Computed values

At the r²SCAN with spin–orbit coupling level, electrons in K6MgO4 in P63mc shows a maximum power factor per unit relaxation time (PF/τ) at 300 K of 3.0 ×10¹⁰ W/(m K² s), a maximum power factor per unit relaxation time (PF/τ) at 600 K of 7.7 ×10¹⁰ W/(m K² s) and a maximum power factor per unit relaxation time (PF/τ) at 900 K of 12 ×10¹⁰ W/(m K² s).

At the r²SCAN with HSE06 band edges level, a nitrogen dopant on an oxygen site (N_{O}) in Ta2Ca4O9 in No. 14 (Wyckoff 4e, x = 0.48, y = 0.21, z = 0.22) (remark: further charges may be stable) shows a number of unpaired electrons in the +3 charge state of 0.00, a number of unpaired electrons in the +2 charge state of 1, a number of unpaired electrons in the +1 charge state of 0.00, a number of unpaired electrons in the 0 charge state of 1 and a number of unpaired electrons in the -1 charge state of 0.00.

At the PBEsol level, SnCd3O in No. 221 shows a theoretical VBM–CBM gap of 0.00 eV.

At the r²SCAN level, Ir12Zr2Si7 in No. 147 shows a mean imaginary dielectric constant ε₂ due to interband transitions at wavelengths of 800 to 2500 nm of 32.

At the r²SCAN level, Nb2MoSn in P42/mmc shows a C11 of 331 GPa, a C12 of 126 GPa, a C13 of 108 GPa, a C33 of 377 GPa, a C44 of 74.8 GPa and a C66 of 59.6 GPa.

According to r²SCAN shifted to the HSE06 gap, Zr(SeO3)2 (zirconium selenite) in No. 14 has a n(0) of 1.85, an ε_inf of 3.43, a refractive index n (λ = 589 nm) of 1.89, a long-wavelength birefringence of 0.150, a Δn(589 nm) of 0.162 and an Abbe coefficient of 33.

At the r²SCAN+rVV10 level, stannite InZn2CuSe4 shows a phononic thermal conductivity κph parallel to the crystallographic a axis at 300 K from the BTE at the r2SCAN level of 8.79 W/(m K), a lattice contribution to the thermal conductivity along b at 300 K (Boltzmann transport, r2SCAN meta-GGA) of 8.79 W/(m K), a c-axis lattice thermal conductivity at 300 K from the Boltzmann transport equation with r2SCAN of 8.77 W/(m K), a phonon mean free path at which the normalized cumulative κL reaches 0.5 (BTE with r2SCAN, T = 300 K) of 134.0 nm, an isotopically pure average lattice thermal conductivity at 300 K (r2SCAN, BTE) of 8.90 W/(m K) and a four-phonon contribution to the total scattering rate of heat-carrying phonons at 300 K (dispersion-corrected r2SCAN) of 15.2 %.

At the r²SCAN+D3(BJ) level, a sheet of InGaSe3 in Cmc21 (2 layers) shows a conduction band minimum below the vacuum level of 4.79 eV.

At the r²SCAN+rVV10 level, GeSb2Se5 in No. 62 shows a volume of 28.4 Å³/atom.

According to r²SCAN, Sn2Ni4SrBa in No. 187 has an enthalpy of formation of -0.31 eV per atom.

At the r²SCAN level, the 99Ru nuclear gamma resonance (NGR) spectrum of GaRuLa2 in No. 11 shows a ruthenium isomer shift referenced to metallic ruthenium of -0.03 mm/s, a Mössbauer quadrupole coupling of ruthenium of -0.68 mm/s, an electric field gradient Vzz at Ru of -8.84 ×10²¹ V/m² and an electric field gradient asymmetry η at the ruthenium nucleus of 0.73.

At the revPBE level, FeSiO3 in Pbca shows a Fe spin magnetic moment ms of 3.27 μB.

At the LDA level, Hf4InC3 in P63/mmc (remark: doubtful: it includes the strain energy of another functional's geometry) shows an enthalpy of formation of -0.92 eV per atom.

According to r²SCAN, Al6AuTb2Si4 in No. 166 has a wavelength of the reflectance dip of 480 nm and a reflectivity at the dip wavelength of 47 %.

According to r²SCAN, SnAuLa in No. 186 has an enthalpy of formation of -0.96 eV per atom.

At the r²SCAN level, Ti2Co3Zn in P4/mmm shows an interband imaginary permittivity ε″ at 3 eV of 24 and an interband imaginary permittivity ε″ at 5 eV of 10.